Simulation summary

Compound  Space group  Case  Functional  Remark  Result
hexagonal MoS2 (0001) on top of Si3Ge (112) [diamond structure (110)]  -  -  r²SCAN+rVV10  -  work of separation (WoS) 0.292 J m⁻²; shortest interfacial contact distance 3.14 Å; interface dipole barrier 0.168 eV
Al4SbPBi2  I-4  -  MACE-MPA-0 (machine-learned potential)  -  V/N 28.6 Å³/atom
BaCaEuSb2  Cmc2_1  -  r²SCAN+rVV10  -  V/N 36.9 Å³/atom
Zn3BeS4  R3m  holes  HSE06 with spin–orbit coupling  -  maximum power factor divided by relaxation time at 300 K 8.1 ×10¹⁰ W/(m K² s); maximum power factor divided by relaxation time at 600 K 23 ×10¹⁰ W/(m K² s); maximum power factor divided by relaxation time at 900 K 45 ×10¹⁰ W/(m K² s)
Si2N2O (010) on top of TlSbTe2 (10-14)  -  -  r²SCAN+rVV10  -  work of separation (WoS) 1.06 J m⁻²; shortest interfacial contact distance 2.18 Å; interface dipole barrier 1.49 eV
ScZr3C2ON  Pm  -  r2SCAN meta-GGA  -  mass per unit volume 6.22 g/cm^3; decomposition energy ΔE_d (compound minus competing phases) 76 meV per atom; atomization energy per atom 7.29 eV atom⁻¹; electronic density of states at the Fermi level N(E_F) 0.26 per eV per atom
ordered Mg0.75Cd0.25Cl2  R-3m  -  r²SCAN+rVV10  -  energy above the convex hull 8 meV per atom; atomization energy per atom 3.46 eV atom⁻¹; mass per unit volume 2.84 g/cm^3
Mn6Ga5Al  Cmmm  -  r2SCAN meta-GGA  -  avg. Bader charge (Mn) 0.21 e; avg. Bader charge (Ga) -0.41 e; avg. Bader charge (Al) 0.77 e
ordered Ba0.5Sr0.5MgSn  P-3m1  -  r2SCAN meta-GGA  -  ε′(633 nm) 8.2; ε″(633 nm) 22
NaSr2IrO6  P2_1/c  -  r2SCAN meta-GGA  -  magnetic moment 0.00 μ_B/atom
CdZnSe2  Pnma  -  r²SCAN+rVV10  -  electron effective mass along the b axis 0.11 m₀; electron effective mass along the c axis 0.12 m₀; electron effective mass along a 0.12 m₀
Nb3Ag2  I4/mmm  -  r2SCAN meta-GGA  -  ħω_p (intraband, unscreened) 4.60 eV; minimum unscreened plasma energy over polarizations 4.29 eV; position of the lowest plasmon resonance 11.89 eV; percentage of solar radiation absorbed by an opaque slab 39 %; visible light transmission (VLT) through a 10 nm film 16 %; spectral width of the hyperbolic regime 0.00 eV
Au (100)/NaRhO2 (10-14)  -  -  r²SCAN+rVV10 with HSE06 band edges  this method failed a lab check: a barrier's change between two metals on one substrate  Φ_Bn 2.03 eV; Φ_Bp 1.22 eV
PtS  R-3m  -  r²SCAN+rVV10  -  magnetic moment 0.00 μ_B/atom
Ga2TiO5  Cmcm  (001) surface, ending in Ga over O  r2SCAN meta-GGA  -  Δz of surface Ga (positive away from the slab center) -0.42 Å
MoIr2  Pmmn  -  r2SCAN meta-GGA  -  V/N 14.6 Å³/atom
Ba2ZnP2  Cmc2_1  -  r²SCAN and r²SCAN+rVV10  -  static relative permittivity 17.2
Sc2Pd2In  Immm  -  r2SCAN meta-GGA  -  V_zz(Sc) 1.08 ×10²¹ V/m²; EFG asymmetry parameter η at the Sc site 0.53; magnitude of C_Q(Sc) 5.73 MHz; highest nuclear quadrupole resonance frequency of scandium 1.19 MHz; V_zz(Pd) 14.2 ×10²¹ V/m²; EFG asymmetry parameter η at the Pd site 0.15
Pb3Be3S2Se4  Cm  [010] axis strained by +1.5%, remaining dimensions unchanged  HSE06 hybrid DFT  -  strong-absorption onset (α = 10 μm⁻¹) 2.558 eV; optical constant n at 193 nm 1.952; extinction coefficient k at 193 nm 2.051
SrBe2AsP  I4mm  -  HSE06 hybrid DFT  -  theoretical minimum direct band gap 1.39 eV; theoretical band gap including spin-orbit coupling 1.18 eV
C15H12Cl2N2O3  Cc  -  r²SCAN+rVV10  -  electron effective mass along the b axis 1.0 m₀; effective electron mass at 2° to the a* axis 2.6 m₀; m_e* (2° from [001]) 49 m₀
Fe3Ni2  I4/mmm  -  PBEsol, quasi-harmonic to first order  -  direction-averaged linear CTE at 300 K from PBEsol 10.5 ppm/K; average α_L (PBEsol, 300–1000 K) 11.1 ppm/K; average Grüneisen parameter at 300 K (PBEsol) 1.74; PBEsol thermal pressure coefficient at 300 K 6.15 MPa/K
Ca5Mn4O9  Cm  -  HSE06 hybrid DFT  -  max abs(m) in Mn atomic spheres 4.32 μB
KLiO  Pnma  -  r2SCAN meta-GGA  -  V_zz(K) -1.43 ×10²¹ V/m²; EFG asymmetry parameter η at the K site 0.53; magnitude of C_Q(K) 2.08 MHz; highest nuclear quadrupole resonance frequency of potassium 1.09 MHz; V_zz(Li) 0.55 ×10²¹ V/m²; EFG asymmetry parameter η at the Li site 0.50